Simulation summary

[DFT (r2SCAN)] BaAgSi in Immm: interband contribution to ε_2 at 0.5 eV = 21, interband contribution to ε_2 at 0.75 eV = 20, interband contribution to ε_2 at 1 eV = 23, interband contribution to ε_2 at 1.25 eV = 16, interband contribution to ε_2 at 1.5 eV = 17, interband contribution to ε_2 at 2 eV = 8.3
[DFT (r2SCAN)] MnPt6In in Fm-3m: interband contribution to ε_2 at 0.5 eV = 48, interband contribution to ε_2 at 0.75 eV = 65, interband contribution to ε_2 at 1 eV = 46, interband contribution to ε_2 at 1.25 eV = 30, interband contribution to ε_2 at 1.5 eV = 30, interband contribution to ε_2 at 2 eV = 34
[PET-OMat-S (machine-learned potential)] Mo2VSi6 in C222: lowest zone-center optical phonon frequency (negative if imaginary) = 177.8 1/cm
[DFT-PBEsol] MgMoPt6 in P4/mmm: formation enthalpy = -0.46 eV/atom